zinc-blende GaP (space group F-43m), N on P's site next to Si on Ga's site / HSE / total magnetic moment in charge state +1 0 μ_B / total magnetic moment in charge state 0 1 μ_B / total magnetic moment in charge state -1 0 μ_B
Tl3Sb3O11 (space group R-3, rhombohedral) / r²SCAN (remark: the magnetic order is undecided) / site magnetic moment (max.) 0.31 μ_B / μ_0M_s 0.00 T
TlMo3Te3 (space group P63/m, hexagonal) / HSE06 + SOC / undoped Seebeck coefficient at room temperature 25 μV K⁻¹ / undoped Seebeck coefficient at 600 K 8 μV K⁻¹ / undoped Seebeck coefficient at 900 K 1 μV K⁻¹
Ti4AlC3 (space group P63/mmc, hexagonal) / r²SCAN / λ⟨ω²⟩ (r2SCAN, with any SOC correction) 331 meV² / ω_log (r2SCAN, with any SOC correction) 37.3 meV
RaMnSeO6 (space group P312), at 6 GPa / BEEF-vdW / net magnetization 0.33 Bohr magnetons per atom
Y3ScO6 (space group Ia-3, cubic), n-type carriers / r²SCAN + SOC / S (600 K, doping 1e+18 cm⁻³) -540 μV K⁻¹ / S (600 K, doping 1e+19 cm⁻³) -344 μV K⁻¹ / S (600 K, doping 1e+20 cm⁻³) -162 μV K⁻¹ / S (600 K, doping 1e+21 cm⁻³) -41 μV K⁻¹
Sr2CN2F2 (space group P-3m1), +1% uniaxial strain along [1-100], other dimensions held / HSE / min. optical phonon freq. at Γ (imag. as negative) 72.19 1/cm
NbV4Rh5 (space group P4/mmm, tetragonal), +2.4% [100] uniaxial strain / r²SCAN / volume 14.0 Å³/atom
La2Br5 (space group P21/m, monoclinic) / r²SCAN+rVV10 / hole effective mass along b 7.4 m₀ / m*h (∥ [10−1]) 10 m₀
Ni2AuIn (space group Fm-3m) / r²SCAN / interband ε2 at 0.5 eV 24 / interband ε2 at 0.75 eV 20 / interband ε2 at 1 eV 20 / interband ε2 at 1.25 eV 15 / interband ε2 at 1.5 eV 15 / interband ε2 at 2 eV 11
Ti4Co3 (space group R-3, rhombohedral) / r²SCAN / worst-axis ρ0λ 19.5 ×10⁻¹⁶ Ω m² / degree of transport spin polarisation 5 %
Sr6Pt2N (space group P21/c, monoclinic) / r²SCAN / DOS at the Fermi level (SOC included) 0.47 per eV per atom
Sb2CuCS2 (space group Cm) / PET-OMat-S (machine-learned potential) / volume 19.1 Å³/atom
a-In0.47Zn0.27W0.16Ga0.1Ox / r²SCAN+rVV10 (remark: a learned potential made the glass) / mass density (ρ) 6.56 g cm⁻³
Hf5Si4 (space group P63/mcm) / r²SCAN / interband ε2 at 0.5 eV 47 / interband ε2 at 0.75 eV 31 / interband ε2 at 1 eV 26 / interband ε2 at 1.25 eV 23 / interband ε2 at 1.5 eV 22 / interband ε2 at 2 eV 22
MnPd12Cu6 (space group R-3, rhombohedral) / r²SCAN / formation energy per atom -0.13 eV/atom